When B2 TiRu (space group Pm-3m, #221) is calculated with PET-OMat-S (machine-learned potential), the volume of the unit cell is 29.24 Å³ and the number of atoms in the cell is 2.
We ran r²SCAN on CdNi4Dy (space group F-43m, #216) and found that its volume of the unit cell (Z = 4) is 336.0 Å³.
We ran r2SCAN+rVV10 on Ca3AsN (space group Pm-3m, #221) and found that its volume of the unit cell is 105.3 Å³, its number of atoms in the cell is 5 and its volume per atom is 21.07 Å³.
When Al3Be2BS8 (space group P-4, #81) is calculated with HSE, the volume of the unit cell is 252.6 Å³, the number of formula units Z is 1 and the volume per atom is 18.04 Å³.
When HgMg3SSe3 (space group Amm2, #38) is calculated with DFT-LDA, the volume of the unit cell (16 atoms) is 403.5 Å³.
When W4Te2Se3S3 (space group R3m) is calculated with r2SCAN+rVV10, the volume of the unit cell (hexagonal axes) is 760.0 Å³ and the number of formula units Z is 3.
When NiW5Nb6 (space group Immm, #71) is calculated with HISS, the volume of the unit cell (Z = 2) is 391.3 Å³.
When AlTaW4 (space group Cmmm) is calculated with r²SCAN, the volume of the unit cell is 193.5 Å³ and the number of atoms in the cell is 12.
We ran SevenNet-0 (machine-learned potential) on ZnCuF4 (space group Cmmm, #65) and found that its volume of the unit cell (12 atoms) is 142.7 Å³.
We ran r²SCAN on SnCdEu (space group P63mc, #186) and found that its volume of the unit cell (6 atoms) is 165.9 Å³.
When SiGe (space group Imm2, #44) is calculated with GFN1-xTB (tight binding), the volume of the unit cell is 277.8 Å³ and the number of atoms in the cell is 12.
When NiInCo4 (space group P-6m2, #187) is calculated with HSEsol (remark: doubtful), the volume of the unit cell is 80.03 Å³ and the number of atoms in the cell is 6.